According to r²SCAN+U, CuFeO3 [C2/m] has a volume of the unit cell (Z = 4) of 225.8 Å³.
At the HSE06 level, La$_{2}$ZnAl$_{3}$ [R-3m] shows a cell volume (hexagonal axes) of 399.5 Å³ and a number of formula units Z of 3.
According to HSE03, SrCa2Zr3N6 [C2/m] has a cell volume V (24 atoms) of 327.4 Å³.
According to MACE-MPA-0+D3(BJ) (machine-learned potential), Tl$_{3}$BiCl$_{6}$ [Fm-3m] has a conventional cell volume (40 atoms) of 1462 Å³.
At the HSE06+D3(BJ) level, In2SnSi3O11 [P1] shows a conventional cell volume of 235.2 Å³, a number of atoms in the cell of 17 and a volume per atom of 13.83 Å³.
At the r²SCAN+rVV10 level, Ga$_{3}$Br$_{5}$ [R3] shows a unit cell volume (hexagonal axes, Z = 6) of 1567 Å³ and a volume per atom of 32.64 Å³.
According to r²SCAN+rVV10, Cs$_{2}$Ti$_{3}$O$_{7}$ [C2/c] has a unit cell volume (Z = 4) of 928.8 Å³.
At the PET-OMat-S (machine-learned potential) level, Mg$_{3}$CdSTe$_{3}$ [R3m] shows a unit-cell volume (hexagonal axes) of 763.6 Å³ and a number of atoms in the cell of 24.
According to r²SCAN, MnCo$_{2}$Ni [P4/mmm] (remark: doubtful: it relaxed to a cell whose proportions differ from the given one's by over 8%) has a cell volume of 46.01 Å³, a number of atoms in the cell of 4 and a volume per atom of 11.50 Å³.
At the r²SCAN level, HfFeSi$_{3}$ [Cmmm] shows a cell volume (Z = 4) of 280.6 Å³ and a volume per atom of 14.03 Å³.
At the r²SCAN level, LaNi$_{8}$BeSi$_{4}$ [I4/mcm] shows a unit cell volume (56 atoms) of 677.0 Å³.
At the r²SCAN+U level, Na$_{2}$PbNiF$_{8}$ [Cmmm] shows a conventional cell volume of 334.1 Å³ and a number of atoms in the cell of 24.
According to SOGGA, B$_{5}$N$_{4}$As [I-4m2] has a unit cell volume (20 atoms) of 142.2 Å³.
At the PET-OMAD-S (machine-learned potential) level, InBi [P4/nmm] shows a unit cell volume of 116.1 Å³, a number of formula units Z of 2 and a volume per atom of 29.03 Å³.
At the HSE06 level, Cs$_{4}$Cu$_{2}$AuAg [Pmm2] (remark: doubtful: it relaxed to a cell whose proportions differ from the given one's by over 8%) shows a unit-cell volume of 348.1 Å³, a number of formula units Z of 1 and a volume per atom of 43.51 Å³.
At the MACE-MPA-0 (machine-learned potential) level, Se [C2/m] (remark: doubtful: it relaxed to a cell whose proportions differ from the given one's by over 8%) shows a unit cell volume of 140.8 Å³, a number of atoms in the cell of 6 and a volume per atom of 23.47 Å³.